First-principles data

Formula & Symmetry & Case & Functional & Remark & Result \\
\hline
monoclinic ordered MgTe$_{0.5}$Se$_{0.5}$ & Cm & missing selenium atom, site 2a: 0.93 0 0.29 & r²SCAN+rVV10 with HSE06 band edges & further charges may be stable & zero-phonon line (ZPL) for hole capture at q = +1 1.51 eV; relaxation energy for hole capture in charge state +1 1.19 eV; average vibrational quantum for hole capture by a center of charge +1 19 meV; lower limit of the Huang-Rhys parameter for hole capture at q = +1 61.5; classical barrier ΔE$_b$ for non-radiative hole capture in the +1 charge state 0.02 eV \\
tetragonal zinc thiogallate & P$\bar{4}$2m & lithium atom occupying a zinc lattice site & r²SCAN with HSE06 band edges & further charges may be stable & zero-phonon transition energy for electron capture by the q = 0 defect 2.40 eV; relaxation energy E$_{rel}$ (electron capture, initial charge 0) 0.69 eV; avg. phonon energy (e⁻ capture at q = 0) 29 meV; lower bound on the HR factor for electron capture at charge 0 23.8; classical electron capture barrier for charge state 0 1.07 eV; emission peak energy for radiative electron capture in charge state 0 1.71 eV \\
pyrochlore thulium titanate & - & hydrogen interstitial defect & r²SCAN with HSE06 band edges & further charges may be stable & zero-phonon line (ZPL) for hole capture at q = -1 2.86 eV; relaxation energy for hole capture in charge state -1 2.47 eV \\
tetragonal yttrium thiophosphate & I4$_1$/acd & magnesium atom occupying an yttrium lattice site, site 8a: 0 0.25 0.38 & r²SCAN with HSE06 band edges & - & zero-phonon transition energy for electron capture by the q = 0 defect 2.43 eV; relaxation energy E$_{rel}$ (electron capture, initial charge 0) 0.51 eV; avg. phonon energy (e⁻ capture at q = 0) 38 meV; classical electron capture barrier for charge state 0 1.78 eV; emission peak energy for radiative electron capture in charge state 0 1.91 eV; emission linewidth at 300 K for electron capture by the 0 charge state 0.42 eV \\
Ba2(BO3)Br & P-3m1 & F on O's site & r²SCAN with HSE06 band edges & further charges may be stable & zero-phonon line (ZPL) for hole capture at q = 0 3.79 eV; relaxation energy for hole capture in charge state 0 2.83 eV; average vibrational quantum for hole capture by a center of charge 0 73 meV; lower limit of the Huang-Rhys parameter for hole capture at q = 0 38.9; classical barrier ΔE$_b$ for non-radiative hole capture in the 0 charge state 0.08 eV \\
monoclinic Sn$_2$BaO$_3$ & C2/c & antimony atom occupying a tin lattice site & r²SCAN with HSE06 band edges & further charges may be stable & zero-phonon line (ZPL) for hole capture at q = 0 1.20 eV; relaxation energy for hole capture in charge state 0 0.38 eV; average vibrational quantum for hole capture by a center of charge 0 44 meV; lower limit of the Huang-Rhys parameter for hole capture at q = 0 8.7; classical barrier ΔE$_b$ for non-radiative hole capture in the 0 charge state 0.44 eV; emission peak energy for radiative hole capture in charge state 0 0.82 eV \\
BaTe & P63/mmc & O on Te's site & r²SCAN+rVV10 with HSE06 band edges & - & zero-phonon transition energy for electron capture by the q = +2 defect 1.37 eV; relaxation energy E$_{rel}$ (electron capture, initial charge +2) 0.69 eV; avg. phonon energy (e⁻ capture at q = +2) 11 meV; lower bound on the HR factor for electron capture at charge +2 63.3; classical electron capture barrier for charge state +2 0.17 eV; emission peak energy for radiative electron capture in charge state +2 0.68 eV \\
trigonal GaGeO$_3$ & P$\bar{3}$1m & missing gallium atom & r²SCAN with HSE06 band edges & - & zero-phonon transition energy for electron capture by the q = -2 defect 1.42 eV; relaxation energy E$_{rel}$ (electron capture, initial charge -2) 1.16 eV; avg. phonon energy (e⁻ capture at q = -2) 54 meV; lower bound on the HR factor for electron capture at charge -2 21.5; classical electron capture barrier for charge state -2 0.01 eV \\
C6H2PO2F5 & P21 & O vacancy, site 2a at 0.26 0.17 0.03 & r²SCAN+rVV10 with HSE06 band edges & - & zero-phonon transition energy for electron capture by the q = +1 defect 4.53 eV; relaxation energy E$_{rel}$ (electron capture, initial charge +1) 2.25 eV; emission peak energy for radiative electron capture in charge state +1 2.28 eV; emission linewidth at 300 K for electron capture by the +1 charge state 0.97 eV \\
triclinic GaSe$_2$ & P1 & antimony atom occupying a selenium lattice site, site 1a: 0.4 0.49 0.43 & r²SCAN+rVV10 with HSE06 band edges & - & zero-phonon line (ZPL) for hole capture at q = -1 1.00 eV; relaxation energy for hole capture in charge state -1 0.36 eV; average vibrational quantum for hole capture by a center of charge -1 18 meV; lower limit of the Huang-Rhys parameter for hole capture at q = -1 20.6; classical barrier ΔE$_b$ for non-radiative hole capture in the -1 charge state 0.28 eV; emission peak energy for radiative hole capture in charge state -1 0.64 eV \\
15R-silicon carbide & R3m & carbon self-interstitial & r²SCAN with HSE06 band edges & - & zero-phonon line (ZPL) for hole capture at q = 0 1.66 eV; relaxation energy for hole capture in charge state 0 0.42 eV; average vibrational quantum for hole capture by a center of charge 0 114 meV; lower limit of the Huang-Rhys parameter for hole capture at q = 0 3.6; classical barrier ΔE$_b$ for non-radiative hole capture in the 0 charge state 0.93 eV; emission peak energy for radiative hole capture in charge state 0 1.24 eV \\
Y2ZnS4 & Pnma & Zn on S's site, site 8d at 0.17 0.52 0.25 & r²SCAN with HSE06 band edges & further charges may be stable & zero-phonon line (ZPL) for hole capture at q = +3 1.71 eV; relaxation energy for hole capture in charge state +3 1.25 eV; average vibrational quantum for hole capture by a center of charge +3 20 meV; lower limit of the Huang-Rhys parameter for hole capture at q = +3 63.0; classical barrier ΔE$_b$ for non-radiative hole capture in the +3 charge state 0.04 eV \\
rhombohedral SmNaSe$_2$ & R$\bar{3}$m & magnesium atom occupying a samarium lattice site & r²SCAN+rVV10 with HSE06 band edges & - & zero-phonon transition energy for electron capture by the q = 0 defect 2.15 eV; relaxation energy E$_{rel}$ (electron capture, initial charge 0) 0.54 eV; avg. phonon energy (e⁻ capture at q = 0) 19 meV; lower bound on the HR factor for electron capture at charge 0 28.8; classical electron capture barrier for charge state 0 1.19 eV; emission peak energy for radiative electron capture in charge state 0 1.61 eV \\
columbite magnesium niobate & - & fluorine atom occupying an oxygen lattice site, 8d site (0.08, 0.12, 0.59) & r²SCAN with HSE06 band edges & - & zero-phonon line (ZPL) for hole capture at q = 0 3.96 eV; relaxation energy for hole capture in charge state 0 0.94 eV; average vibrational quantum for hole capture by a center of charge 0 75 meV; lower limit of the Huang-Rhys parameter for hole capture at q = 0 12.5; emission peak energy for radiative hole capture in charge state 0 3.02 eV \\
Ba4La3F17 & P1 & O on F's site, site 1a at 0.06 0.29 0.96 & r²SCAN with HSE06 band edges & - & zero-phonon transition energy for electron capture by the q = 0 defect 5.22 eV; relaxation energy E$_{rel}$ (electron capture, initial charge 0) 2.03 eV; avg. phonon energy (e⁻ capture at q = 0) 33 meV; lower bound on the HR factor for electron capture at charge 0 61.3; emission peak energy for radiative electron capture in charge state 0 3.20 eV \\
monoclinic Mo$_2$InBi$_3$O$_{12}$ & C2/c & tin atom occupying a bismuth lattice site, 4e site (0, 0.16, 0.25) & r²SCAN with HSE06 band edges & - & zero-phonon transition energy for electron capture by the q = 0 defect 2.02 eV; relaxation energy E$_{rel}$ (electron capture, initial charge 0) 0.80 eV; avg. phonon energy (e⁻ capture at q = 0) 57 meV; lower bound on the HR factor for electron capture at charge 0 14.2; classical electron capture barrier for charge state 0 0.46 eV; emission peak energy for radiative electron capture in charge state 0 1.21 eV \\
CaBi2O4 & C2/c & Cl on O's site, site 8f at 0.1 0.06 0.28 & r²SCAN with HSE06 band edges & - & zero-phonon line (ZPL) for hole capture at q = -1 2.86 eV; relaxation energy for hole capture in charge state -1 0.97 eV; average vibrational quantum for hole capture by a center of charge -1 30 meV; classical barrier ΔE$_b$ for non-radiative hole capture in the -1 charge state 0.93 eV; emission peak energy for radiative hole capture in charge state -1 1.90 eV; luminescence band width at 300 K for capture of a hole by the defect with charge -1 0.55 eV \\
orthorhombic ordered MgSe$_{0.8}$S$_{0.2}$ & Immm & nitrogen atom occupying a sulfur lattice site & r²SCAN with HSE06 band edges & further charges may be stable & zero-phonon transition energy for electron capture by the q = 0 defect 2.53 eV; relaxation energy E$_{rel}$ (electron capture, initial charge 0) 0.88 eV; avg. phonon energy (e⁻ capture at q = 0) 29 meV; lower bound on the HR factor for electron capture at charge 0 30.3; classical electron capture barrier for charge state 0 0.77 eV; emission peak energy for radiative electron capture in charge state 0 1.65 eV \\
monoclinic K$_6$Si$_2$O$_7$ & P2$_1$/c & chlorine atom occupying an oxygen lattice site, 4e site (0.43, 0.66, 0.63) & r²SCAN with HSE06 band edges & - & zero-phonon line (ZPL) for hole capture at q = 0 4.09 eV; relaxation energy for hole capture in charge state 0 2.59 eV; average vibrational quantum for hole capture by a center of charge 0 50 meV; lower limit of the Huang-Rhys parameter for hole capture at q = 0 52.0; classical barrier ΔE$_b$ for non-radiative hole capture in the 0 charge state 0.22 eV; emission peak energy for radiative hole capture in charge state 0 1.50 eV \\
2H-tungsten diselenide & P6$_3$/mmc & boron atom occupying a tungsten lattice site & r²SCAN+rVV10 with HSE06 band edges & further charges may be stable & zero-phonon transition energy for electron capture by the q = 0 defect 0.89 eV; relaxation energy E$_{rel}$ (electron capture, initial charge 0) 0.10 eV; emission peak energy for radiative electron capture in charge state 0 0.80 eV; emission linewidth at 300 K for electron capture by the 0 charge state 0.17 eV \\
cubic carbon & Fd$\bar{3}$m & cobalt interstitial defect & r²SCAN with HSE06 band edges & - & zero-phonon line (ZPL) for hole capture at q = -1 2.68 eV; luminescence band width at 300 K for capture of a hole by the defect with charge -1 0.13 eV \\
tetragonal Cu$_2$SrO$_4$ & I4$_1$/a & hydrogen interstitial defect & r²SCAN with HSE06 band edges & - & zero-phonon line (ZPL) for hole capture at q = 0 1.68 eV; relaxation energy for hole capture in charge state 0 0.13 eV; emission peak energy for radiative hole capture in charge state 0 1.55 eV; luminescence band width at 300 K for capture of a hole by the defect with charge 0 0.20 eV \\
orthorhombic AlGaSr$_2$Se$_5$ & Cmc2$_1$ & missing aluminum atom & r²SCAN+rVV10 with HSE06 band edges & further charges may be stable & zero-phonon line (ZPL) for hole capture at q = 0 1.14 eV; relaxation energy for hole capture in charge state 0 1.36 eV \\
Sr2ZnS3 & Pnma & Sr on Zn's site & r²SCAN with HSE06 band edges & - & zero-phonon transition energy for electron capture by the q = +1 defect 3.05 eV; relaxation energy E$_{rel}$ (electron capture, initial charge +1) 0.95 eV; avg. phonon energy (e⁻ capture at q = +1) 26 meV; lower bound on the HR factor for electron capture at charge +1 36.4; classical electron capture barrier for charge state +1 1.16 eV; emission peak energy for radiative electron capture in charge state +1 2.10 eV \\